TiLa<sub>8</sub> [I4/mmm] | r2SCAN | ΔE<sub>hull</sub>: 92 meV/atom | E<sub>coh</sub>: 3.92 eV/atom | density of states at the Fermi energy: 1.26 per eV per atom | band-structure Sommerfeld coefficient γ<sub>band</sub>: 26.82 mJ/(mol K²) | ρ: 6.16 g/cm3
GaNi<sub>2</sub>Y<sub>2</sub> [Cmmm] | r2SCAN | ΔE<sub>hull</sub>: 25 meV/atom | E<sub>coh</sub>: 4.61 eV/atom | density of states at the Fermi energy: 0.54 per eV per atom | band-structure Sommerfeld coefficient γ<sub>band</sub>: 6.35 mJ/(mol K²) | ρ: 6.40 g/cm3
Li2SrAg2Sb2 [R-3m] | r2SCAN | ΔE<sub>hull</sub>: 0.0 meV/atom | E<sub>coh</sub>: 2.93 eV/atom | density of states at the Fermi energy: 0.08 per eV per atom | band-structure Sommerfeld coefficient γ<sub>band</sub>: 1.26 mJ/(mol K²) | ρ: 5.73 g/cm3 | SOC-corrected formation energy: -0.680 eV/atom
Hf<sub>8</sub>C<sub>3</sub>P<sub>2</sub>N<sub>3</sub> [P-3m1] | r2SCAN | ΔE<sub>hull</sub>: 105 meV/atom | E<sub>coh</sub>: 7.36 eV/atom | density of states at the Fermi energy: 0.18 per eV per atom | band-structure Sommerfeld coefficient γ<sub>band</sub>: 6.9 mJ/(mol K²) | ρ: 12.14 g/cm3 | SOC-corrected formation energy: -1.428 eV/atom
Sn<sub>3</sub>InMg [Ama2] | r2SCAN | ΔE<sub>hull</sub>: 117 meV/atom | E<sub>coh</sub>: 2.74 eV/atom | density of states at the Fermi energy: 0.36 per eV per atom | band-structure Sommerfeld coefficient γ<sub>band</sub>: 4.20 mJ/(mol K²) | ρ: 5.69 g/cm3 | SOC-corrected formation energy: 0.038 eV/atom
Ti2InSn [P4/mmm] | r2SCAN | ΔE<sub>hull</sub>: 76 meV/atom | E<sub>coh</sub>: 4.02 eV/atom | density of states at the Fermi energy: 0.48 per eV per atom | band-structure Sommerfeld coefficient γ<sub>band</sub>: 4.48 mJ/(mol K²) | ρ: 7.08 g/cm3 | SOC-corrected formation energy: -0.267 eV/atom
LiLaPt2Ge2 [P-3m1] | r2SCAN | ΔE<sub>hull</sub>: 5 meV/atom | E<sub>coh</sub>: 5.06 eV/atom | density of states at the Fermi energy: 0.36 per eV per atom | band-structure Sommerfeld coefficient γ<sub>band</sub>: 5.04 mJ/(mol K²) | ρ: 10.15 g/cm3 | SOC-corrected formation energy: -0.932 eV/atom
In<sub>3</sub>Ag<sub>2</sub>Y<sub>2</sub> [C2/m] | r2SCAN | ΔE<sub>hull</sub>: 72 meV/atom | E<sub>coh</sub>: 3.45 eV/atom | density of states at the Fermi energy: 0.39 per eV per atom | band-structure Sommerfeld coefficient γ<sub>band</sub>: 6.44 mJ/(mol K²) | ρ: 7.47 g/cm3
NiCo<sub>3</sub>Hf<sub>2</sub> [R-3m] | r2SCAN | ΔE<sub>hull</sub>: 39 meV/atom | E<sub>coh</sub>: 5.58 eV/atom | density of states at the Fermi energy: 0.70 per eV per atom | band-structure Sommerfeld coefficient γ<sub>band</sub>: 9.84 mJ/(mol K²) | ρ: 12.01 g/cm3 | SOC-corrected formation energy: -0.321 eV/atom
Co<sub>4</sub>Fe<sub>3</sub> [R3m] | r2SCAN | ΔE<sub>hull</sub>: 74 meV/atom | E<sub>coh</sub>: 4.82 eV/atom | density of states at the Fermi energy: 0.73 per eV per atom | band-structure Sommerfeld coefficient γ<sub>band</sub>: 12.04 mJ/(mol K²) | ρ: 8.45 g/cm3
InAg<sub>2</sub>CaS<sub>4</sub> [I-42m] | r2SCAN | ΔE<sub>hull</sub>: 72 meV/atom | E<sub>coh</sub>: 3.61 eV/atom | density of states at the Fermi energy: 0.16 per eV per atom | band-structure Sommerfeld coefficient γ<sub>band</sub>: 2.96 mJ/(mol K²) | ρ: 4.69 g/cm3
Ce5Zr2O12 [C2/m] | r2SCAN+U | ΔE<sub>hull</sub>: 37 meV/atom | density of states at the Fermi energy: 0.84 per eV per atom | band-structure Sommerfeld coefficient γ<sub>band</sub>: 37.6 mJ/(mol K²) | ρ: 6.15 g/cm3
Sc4Rh7Ge6 [Im-3m] | r2SCAN | ΔE<sub>hull</sub>: 0.0 meV/atom | E<sub>coh</sub>: 5.54 eV/atom | density of states at the Fermi energy: 0.44 per eV per atom | band-structure Sommerfeld coefficient γ<sub>band</sub>: 17.9 mJ/(mol K²) | ρ: 8.28 g/cm3 [experiment: density 8.269 g/cm³ (U4Re7Si6 type, 293 K)]
Rh<sub>2</sub>RuFe [I4/mmm] | r2SCAN | ΔE<sub>hull</sub>: 105 meV/atom | E<sub>coh</sub>: 5.48 eV/atom | density of states at the Fermi energy: 0.93 per eV per atom | band-structure Sommerfeld coefficient γ<sub>band</sub>: 8.80 mJ/(mol K²) | ρ: 11.27 g/cm3
GaPt<sub>3</sub>La<sub>2</sub>Ge<sub>4</sub> [P-4m2] | r2SCAN | ΔE<sub>hull</sub>: 13 meV/atom | E<sub>coh</sub>: 5.28 eV/atom | density of states at the Fermi energy: 0.37 per eV per atom | band-structure Sommerfeld coefficient γ<sub>band</sub>: 8.6 mJ/(mol K²) | ρ: 10.35 g/cm3 | SOC-corrected formation energy: -0.939 eV/atom
Cu<sub>5</sub>SrP<sub>2</sub> [Immm] | r2SCAN | ΔE<sub>hull</sub>: 57 meV/atom | E<sub>coh</sub>: 3.87 eV/atom | density of states at the Fermi energy: 0.29 per eV per atom | band-structure Sommerfeld coefficient γ<sub>band</sub>: 5.52 mJ/(mol K²) | ρ: 6.48 g/cm3
Ca2LaMg3 [P4/mmm] | r2SCAN | ΔE<sub>hull</sub>: 21 meV/atom | E<sub>coh</sub>: 2.30 eV/atom | density of states at the Fermi energy: 0.82 per eV per atom | band-structure Sommerfeld coefficient γ<sub>band</sub>: 11.58 mJ/(mol K²) | ρ: 2.56 g/cm3
AuPdCa<sub>2</sub>N [P4/mmm] | r2SCAN | ΔE<sub>hull</sub>: 61 meV/atom | E<sub>coh</sub>: 4.04 eV/atom | density of states at the Fermi energy: 0.34 per eV per atom | band-structure Sommerfeld coefficient γ<sub>band</sub>: 4.00 mJ/(mol K²) | ρ: 6.93 g/cm3 | SOC-corrected formation energy: -0.734 eV/atom
Rh<sub>8</sub>MgCa<sub>3</sub> [R3m] | r2SCAN | ΔE<sub>hull</sub>: 30 meV/atom | E<sub>coh</sub>: 4.68 eV/atom | density of states at the Fermi energy: 1.06 per eV per atom | band-structure Sommerfeld coefficient γ<sub>band</sub>: 30.1 mJ/(mol K²) | ρ: 7.81 g/cm3
Bi<sub>2</sub>Au<sub>2</sub>Ba [I4/mmm] | r2SCAN+rVV10 | ΔE<sub>hull</sub>: 34 meV/atom | E<sub>coh</sub>: 3.53 eV/atom | density of states at the Fermi energy: 0.49 per eV per atom | band-structure Sommerfeld coefficient γ<sub>band</sub>: 5.75 mJ/(mol K²) | ρ: 11.06 g/cm3 | SOC-corrected formation energy: -0.520 eV/atom
IrTh<sub>2</sub>Br<sub>2</sub> [R-3m] | r2SCAN+rVV10 | ΔE<sub>hull</sub>: 0.0 meV/atom | E<sub>coh</sub>: 6.16 eV/atom | density of states at the Fermi energy: 0.54 per eV per atom | band-structure Sommerfeld coefficient γ<sub>band</sub>: 6.40 mJ/(mol K²) | ρ: 8.93 g/cm3 | SOC-corrected formation energy: -1.496 eV/atom
Be<sub>2</sub>Hf [P6/mmm] | r2SCAN | ΔE<sub>hull</sub>: 3 meV/atom | E<sub>coh</sub>: 4.85 eV/atom | density of states at the Fermi energy: 0.49 per eV per atom | band-structure Sommerfeld coefficient γ<sub>band</sub>: 3.48 mJ/(mol K²) | ρ: 8.33 g/cm3 | SOC-corrected formation energy: -0.199 eV/atom [experiment: density 8.322 g/cm³ (X-ray density)]
Tl<sub>4</sub>OTe [P2<sub>1</sub>/m] | r2SCAN+rVV10 | ΔE<sub>hull</sub>: 69 meV/atom | E<sub>coh</sub>: 2.92 eV/atom | density of states at the Fermi energy: 0.018 per eV per atom | band-structure Sommerfeld coefficient γ<sub>band</sub>: 0.24 mJ/(mol K²) | ρ: 8.81 g/cm3 | SOC-corrected formation energy: -0.395 eV/atom
Ga<sub>3</sub>Pd<sub>4</sub>NiLa<sub>2</sub> [P-4m2] | r2SCAN | ΔE<sub>hull</sub>: 64 meV/atom | E<sub>coh</sub>: 4.49 eV/atom | density of states at the Fermi energy: 0.68 per eV per atom | band-structure Sommerfeld coefficient γ<sub>band</sub>: 16.0 mJ/(mol K²) | ρ: 8.46 g/cm3
MnCuP<sub>2</sub>Se<sub>6</sub> [C2] | r2SCAN+rVV10 | ΔE<sub>hull</sub>: 3 meV/atom | E<sub>coh</sub>: 3.40 eV/atom | density of states at the Fermi energy: 0.33 per eV per atom | band-structure Sommerfeld coefficient γ<sub>band</sub>: 7.7 mJ/(mol K²) | ρ: 4.80 g/cm3
Ag<sub>2</sub>EuCsTe<sub>4</sub> [P4mm] | r2SCAN+rVV10 | ΔE<sub>hull</sub>: 0.0 meV/atom | E<sub>coh</sub>: 3.29 eV/atom | density of states at the Fermi energy: 0.41 per eV per atom | band-structure Sommerfeld coefficient γ<sub>band</sub>: 7.68 mJ/(mol K²) | ρ: 6.76 g/cm3 | SOC-corrected formation energy: -0.846 eV/atom
Ru<sub>3</sub>Mn<sub>2</sub>Cr [C2/c] | r2SCAN | ΔE<sub>hull</sub>: 126 meV/atom | E<sub>coh</sub>: 4.78 eV/atom | density of states at the Fermi energy: 1.01 per eV per atom | band-structure Sommerfeld coefficient γ<sub>band</sub>: 14.34 mJ/(mol K²) | ρ: 9.55 g/cm3
Cu<sub>2</sub>Te<sub>2</sub>Se [P-1] | r2SCAN | ΔE<sub>hull</sub>: 105 meV/atom | E<sub>coh</sub>: 2.98 eV/atom | density of states at the Fermi energy: 0.22 per eV per atom | band-structure Sommerfeld coefficient γ<sub>band</sub>: 2.60 mJ/(mol K²) | ρ: 6.28 g/cm3 | SOC-corrected formation energy: -0.009 eV/atom
DyNiGe [Pnma] | r2SCAN | ΔE<sub>hull</sub>: 0.0 meV/atom | density of states at the Fermi energy: 0.55 per eV per atom | band-structure Sommerfeld coefficient γ<sub>band</sub>: 3.93 mJ/(mol K²) | ρ: 9.31 g/cm3
Al<sub>3</sub>Zn<sub>8</sub>La<sub>3</sub> [Immm] | r2SCAN | ΔE<sub>hull</sub>: 60 meV/atom | E<sub>coh</sub>: 2.84 eV/atom | density of states at the Fermi energy: 0.54 per eV per atom | band-structure Sommerfeld coefficient γ<sub>band</sub>: 17.8 mJ/(mol K²) | ρ: 6.13 g/cm3
Sc2RhAl [Fm-3m] | r2SCAN | ΔE<sub>hull</sub>: 85 meV/atom | E<sub>coh</sub>: 4.98 eV/atom | density of states at the Fermi energy: 0.51 per eV per atom | band-structure Sommerfeld coefficient γ<sub>band</sub>: 4.80 mJ/(mol K²) | ρ: 5.07 g/cm3
Al<sub>4</sub>Pd<sub>2</sub>Sc<sub>3</sub> [C2/m] | r2SCAN | ΔE<sub>hull</sub>: 69 meV/atom | E<sub>coh</sub>: 4.58 eV/atom | density of states at the Fermi energy: 0.42 per eV per atom | band-structure Sommerfeld coefficient γ<sub>band</sub>: 9.00 mJ/(mol K²) | ρ: 4.74 g/cm3